With HSE06 with charged-cell correction, we obtain for a crystal of WS2 with tantalum doping of 10^20.23 per cm³, thermally annealed at 425 °C following 900 °C growth at anion share 0.3 under hydrogen at 10^−3.5 bar (remark: hydrogen from H2 or its compound with the anion, whichever gives it the lower chemical potential) an acceptor level of 0.189 eV.